Computed values

At the DFT (r2SCAN) level, orthorhombic CTeY3 (#63) shows a cohesion energy of 5.35 eV atom⁻¹, a mass density of 5.74 g/cm^3 and a formation energy with SOC of -0.897 eV atom⁻¹. According to r²SCAN+rVV10 with HSE06 band edges, a cubic FeNi3(100)/spinel MgSc2S4(100) Schottky contact (remark: this method failed a lab check: a barrier's change between two metals on one substrate) has a φ_Bn of 0.26 eV and a φ_Bp of 2.35 eV. At the DFT (r2SCAN) level, orthorhombic Ag2BiS4Sb (#74) shows an energy above the convex hull of 46 meV per atom, a cohesion energy of 3.05 eV atom⁻¹, a mass density of 6.41 g/cm^3 and a formation energy with SOC of -0.205 eV atom⁻¹. According to r²SCAN+rVV10, CH6Cl5Hg2N3 (C2221) has a computed energy gap of 2.84 eV. According to r²SCAN+U+rVV10, trigonal Cl6CrCsSr (#149) has a V_zz(Cl) of 11.7 ×10²¹ V/m², a (V_xx − V_yy)/V_zz at the Cl site of 0.29, a magnitude of e²qQ/h at the Cl site of 23.1 MHz and a highest Cl NQR frequency of 11.7 MHz. According to DFT (r2SCAN), Sc2PdGa9 (P4/mmm) has a hyperbolic bandwidth of 0.00 eV and an average imaginary part of the interband relative permittivity (800–2500 nm) of 65. At the r²SCAN shifted to the HSE06 gap level, orthorhombic strontium metaborate (#66) shows an optical absorption edge at 1 μm⁻¹ (direct transitions only) of 7.01 eV, a computed excess of the optical onset over the energy gap of 0.19 eV, an optical absorption edge at 10 μm⁻¹ (direct transitions only) of 9.88 eV, a linear absorption coefficient (direct transitions, 589 nm) of 0.00 per μm and a theoretical maximum power conversion efficiency of a 0.5 μm thick solar cell from direct absorption of 0.0 %. At the DFT (LDA) level, NiCO5 (P1) (spins 90° spiral) shows a net magnetization of 0.00 Bohr magnetons per atom. According to r²SCAN+rVV10 with HSE06 band edges, tetragonal AgAlMg2Se4 (#121) has a p-type pinning level above the valence band edge of 0.73 eV and an n-type pinning energy below the conduction band minimum of 0.90 eV. According to r²SCAN+U, triclinic FeMgO7P2 (#2) (remark: without LO-TO splitting) has an ω_max(Γ) of 1171 cm⁻¹. At the hybrid DFT (HSE06) level, Ba on K's site in K3OI (Pm-3m) shows a (0/+) CTL above the VBM of 2.30 eV and a (0/+) CTL below the CBM of 0.08 eV. At the r²SCAN+rVV10 level, rhombohedral Br6HgThTl2 (#146) shows an energy above the convex hull of 109 meV per atom, a cohesion energy of 3.35 eV atom⁻¹, a mass density of 5.35 g/cm^3 and a formation energy with SOC of -1.239 eV atom⁻¹. At the DFT (r2SCAN) level, monoclinic Ag2F8PbTi (#10) shows a volume per atom of 15.0 Å3/atom. At the r²SCAN with HSE06 band edges level, ErAs on GaN(10-10) (remark: this method failed its lab check; 4f levels left out) shows a φ_Bn of 1.05 eV and a φ_Bp of 2.11 eV. According to DFT (r2SCAN), the (100) surface of NiAsSe (P213) (ending in AsSe over 2 Ni) has an isotropic part of the surface stress tensor (positive for tension) of 2.2 N/m. At the r²SCAN+rVV10 level, rhombohedral Pt2Te3 (#167) shows a V_zz(Te) of -24.8 ×10²¹ V/m² and a (V_xx − V_yy)/V_zz at the Te site of 0.02.